r2SCAN+rVV10 gives Ag2HgGeSe3S [Pmn2_1] a net moment of 0.00 μB per atom.

r2SCAN gives Be8GeSi2As2Se7 [Pmm2] a net moment of 0.00 μB per atom.

r2SCAN+rVV10 gives Rb4CrSe4 [P4_2/nmc] a net moment of 0.22 μB per atom.

r2SCAN predicts that Gd4Hf3O12 [P-1] has a net moment of 0.00 μB per atom.

r2SCAN+rVV10 predicts that Ba3O [Cmme] (remark: the magnetic order is undecided) has a net moment of 0.26 μB per atom.

r2SCAN gives RhCoHgAl [F-43m] a net moment of 0.37 μB per atom.

r2SCAN gives Ba2CuO3 [Immm] a net moment of 0.00 μB per atom.

r2SCAN+rVV10 gives CsK6O2 [P-31m] a net moment of 0.06 μB per atom.